Simulation summary

crystal  symmetry  theory  remark  magnetic moment [μB/formula unit]
CoNiCu2  Pmm2  PBE  another spin order may be lower  2.03
CdCrO6I  P312  r2SCAN+rVV10  not the ground state  3.00
Fe6GeGa  P-6m2  optB88-vdW  -  12.34
RuFeHfSr3O9  P3m1  LDA  another spin order may be lower  3.93
Ni2Co2FeY  Cmmm  r²SCAN  -  6.65
Ba2SiSe4  P21/m  r2SCAN+rVV10  -  0.00
SnK2SbCl  P3m1  r2SCAN+rVV10  -  0.00
CuOs3WTa5  R3m  PBE  -  0.00
GaCo3Y2  P6_3/mmc  r²SCAN  -  3.98
NiPd2VGe2  P-4m2  optB88-vdW  another spin order may be lower  2.28
Mn2SrAs2  P-3m1  HSE06  in its own antiferromagnetic order  0.00
CoFe2Ge  P4/mmm  PBEsol  -  5.08
manganese metagermanate ilmenite  -  WC  -  0.00
BaNi2Sn2O7  I4/mmm  LDA  not the ground state  3.60
PbNiCoCd  F-43m  r2SCAN-L  another spin order may be lower  1.52
Sn2Mg2P2Te  R-3m  r2SCAN+rVV10  -  0.00